## Ge1 N2 Sc4 Sn1 (P-6m2)
DFT (r2SCAN) results
shear modulus of elasticity: 84.2 GPa
modulus of elasticity: 206 GPa
Poisson ratio (ν): 0.22
mass per unit volume: 5.13 g cm⁻³
bulk modulus (K): 124 GPa
A_U: 0.01

## La2 Li1 Na1 O12 Ti4 (P1)
r2SCAN shifted to the HSE06 gap results
optical absorption edge at 1 μm⁻¹ (direct transitions only): 4.17 eV
calculated absorption edge offset above E_g: 0.32 eV
optical absorption edge at 10 μm⁻¹ (direct transitions only): 4.50 eV
α_direct at λ = 589 nm: 0.00 per μm
ideal solar cell efficiency for a 0.5 μm thick absorber with direct absorption only: 0.0 %

## Al1 Cl1 O3 Sr2 (P4/nmm)
r2SCAN shifted to the HSE06 gap results
ordinary-ray index of refraction at a wavelength of 589 nm: 1.81
refractive index along the c axis at 589 nm: 1.82

## Fe1 H2 Mn1 Ni2 O12 Te2 (P21)
r2SCAN+U results
shear modulus of elasticity: 79 GPa
modulus of elasticity: 203 GPa

## zinc-blende ZnSe (F-43m), Cl replacing Se next to a Zn monovacancy
hybrid DFT (HSE06) results
remark: the host may rearrange around Cl_Se–v_Zn(+1)
metastable donor level (1+/0) above E_v: 0.34 eV
metastable donor level (1+/0) below E_c: 2.07 eV

## Ba4 Pd2 Pt1 (I-42d)
DFT (r2SCAN) results
interband contribution to ε_2 at 3 eV: 10
interband contribution to ε_2 at 5 eV: 3.9

## Ga2 Mg1 (P6/mmm)
DFT (r2SCAN) results
color coordinate L*: 95
a* (CIELAB colour): 1
CIE 1976 b* coordinate: 3
C* value in CIELAB color space: 3

## MgxMn1−xSe (x = 0.5) (P63mc), configurationally random alloy
r2SCAN+rVV10 results
average volume per atom: 25 Å^3/atom

## ZnSnSi2O6 (C2/c)
DFT (r2SCAN) results
average volume per atom: 13 Å^3/atom

## C3 O11 Tl4 U1 (C2/c)
r2SCAN + SOC results
valence-band spin splitting: 0.00 meV
VB spin-splitting coefficient α: 0.00 eV Å
energy separation of the spin-split conduction bands: 0.00 meV
spin-splitting parameter α of the conduction band: 0.00 eV Å

## Pd1 Sr3 Zn1 (P21/m)
DFT (r2SCAN) results
C11: 44.1 GPa
C12: 15.6 GPa
C13: 9.6 GPa
C22: 38.7 GPa
C23: 19.4 GPa
C33: 28.2 GPa

## Na2Cr2VTe6 (C2/m)
r2SCAN+rVV10 results
saturation magnetisation μ_0M_s: 0.29 T
spin polarization of the density of states at the Fermi level: 59 %

## C3 N3 Sn2 Ti8 (P-3m1)
DFT (r2SCAN) results
DOS(E_F) (with SOC): 0.34 per eV per atom

## As15 Br15 S16 Te2 (P1), (10-1) surface
r2SCAN+rVV10 results
surface energy: 0.2 J/m²

## Al5 La1 Zn7 (Imm2)
DFT (r2SCAN) results
interband contribution to ε_2 at 0.5 eV: 118
interband contribution to ε_2 at 0.75 eV: 84
interband contribution to ε_2 at 1 eV: 73
interband contribution to ε_2 at 1.25 eV: 55
interband contribution to ε_2 at 1.5 eV: 47
interband contribution to ε_2 at 2 eV: 30

## As1 Ba2 Ca2 O1 Sb1 (I4mm)
hybrid DFT (HSE06) results
calculated direct gap E_g^dir: 0.98 eV
calculated SOC-corrected band gap: 0.79 eV
calculated E_g^dir (with SOC): 0.79 eV

## Ru1 Sn2 Y1 (Cmcm)
DFT (r2SCAN) results
interband contribution to ε_2 at 0.5 eV: 33
interband contribution to ε_2 at 0.75 eV: 30
interband contribution to ε_2 at 1 eV: 16
interband contribution to ε_2 at 1.25 eV: 16
interband contribution to ε_2 at 1.5 eV: 22
interband contribution to ε_2 at 2 eV: 16

## Mo1 O12 Sc6 (R-3), F replacing O, site 18f at 0.03 0.18 0.88, in the growth that favours it most
r2SCAN with HSE06 band edges results
remark: further charges may be stable
formation energy at the VBM for charge state +1: -2.76 eV

## Al4 Ba1 Zn3 (P4/mmm)
PET-MAD-S 1.6 (machine-learned potential) results
minimum optical phonon frequency ω_min at the Γ point (imaginary modes negative): 80.03 cm^-1

## Co4InSe8 (I-4m2), Te substituting for Se (3-fold site), 1 in 16
PET-OMAD-S (machine-learned potential) results
substitution energy: 0.3 eV

## As1 La4 S2 Se1 (P2/m)
r2SCAN+rVV10 results
C46: 27.5 GPa

## Fe1 Pt2 V1 (Pmmn)
DFT (r2SCAN) results
DOS(E_F) (with SOC): 0.49 per eV per atom
cohesive energy with SOC: 5.42 eV atom⁻¹

## Fe2 Mg1 O9 Sr3 (P-3m1)
DFT (r2SCAN) results
direction-averaged hole mass m_h (harmonic mean): 1.302 m0
largest local spin magnetic moment μ_spin: 2.467 Bohr magnetons

## OsAl2 (I4/mmm), 189Os Mössbauer spectrum
DFT (r2SCAN) results
Os Mössbauer isomer shift with respect to the ¹⁸⁹Ir source: 0.52 mm/s

## scheelite-type PbWO4 (I41/a)
PBE0 results
compression modulus: 71 GPa
lab value: bulk modulus = 67 GPa

## In5 Pd2 Y4 (P2/m)
DFT (r2SCAN) results
interband contribution to ε_2 at 0.5 eV: 86
interband contribution to ε_2 at 0.75 eV: 47
interband contribution to ε_2 at 1 eV: 34
interband contribution to ε_2 at 1.25 eV: 29
interband contribution to ε_2 at 1.5 eV: 20
interband contribution to ε_2 at 2 eV: 15

## BeS (R3m), interstitial Be
r2SCAN with HSE06 band edges results
remark: further charges may be stable
double donor level (2+/1+) above E_v: 3.15 eV
double donor level (2+/1+) below E_c: 0.95 eV
donor level (1+/0) above E_v: 3.45 eV
donor level (1+/0) below E_c: 0.65 eV

## O1 P1 Y1 (Pnma)
DFT (r2SCAN) results
C44: 114 GPa
C55: 80.8 GPa
C66: 76.9 GPa

## V3PdCu (I4mm), +3% biaxial strain in the (001) plane
DFT (LDA) results
average DOS within approximately ±0.2 eV of the Fermi level: 0.911 states/eV per atom

## Ir4Rh (R-3m), (10-11) surface, 9.3 Å film
r2SCAN+SOC results
E_vac − E_F: 5.3 eV

## Na5Cr(PO4)2F2 (P-3)
r2SCAN+U results
VB effective density of states at 300 K: 1e+21 per cm³
E(VB) − E(VB−1) in the spin channel of the valence-band maximum: 0.00 eV
energy distance to the opposite-spin VBM: 0.65 eV

## cobaltite (CoAsS)
BSE on r2SCAN results
sulfur K-edge XANES linear dichroic signal: 0.03 Mb
redshift of the first sulfur K-edge peak from the conduction band onset by the Bethe-Salpeter equation: -0.3 eV